Co2PdSn4 in R-3m, +2.25% biaxial strain in the (0001) plane | MACE-MPA-0 (machine-learned potential) | average volume per atom 19.9 A^3/atom
Ca5MgNi4 in C2/m | r2SCAN | Mg-site V_zz -2.22 ×10²¹ V/m² | EFG asymmetry parameter η at the Mg site 0.93 | Mg quadrupolar coupling constant C_Q (absolute value) 10.7 MHz | highest Mg NQR frequency 2.86 MHz
TiCrAs in Pnma, double counting: fixed, bands: pbesol, kelvin: 600 | PBEsol+DMFT at 600 K with a fixed double counting | magnetic-ion share of the DMFT DOS at the gap edge where that share is smaller (0 if gapless or if a wide band sets the gap) 0.00 %
InHf3S6 in #8 | r²SCAN+rVV10 | bulk elastic modulus 32 GPa
Ba4SnTeBr2 in #10 | HSE06 | calculated energy gap including spin-orbit interaction 0.00 eV
Ca2Au3Ge in #25 | r2SCAN | elastic tensor component C11 62.9 GPa | elastic tensor component C12 37.9 GPa | elastic tensor component C13 44.0 GPa | elastic tensor component C22 152 GPa | elastic tensor component C23 80.1 GPa | elastic tensor component C33 147 GPa
Cr2TiO5 in C2/c | r²SCAN+U | m_h* (7° from c) 10 m_e | hole effective mass at 7° from the normal to the bc plane 20 m_e | hole effective mass along b 20 m_e
Ca3ScPd4 in #123 | r2SCAN (remark: metallic, and in good metals electrons carry most of the heat) | B/G ratio 2.63 | v_l 4.20 km s⁻¹ | transverse sound velocity 2.11 km s⁻¹ | Debye sound velocity v_D 2.36 km s⁻¹ | Debye temperature (Θ_D) 257 K | minimum lattice thermal conductivity κ_min 0.62 W m⁻¹ K⁻¹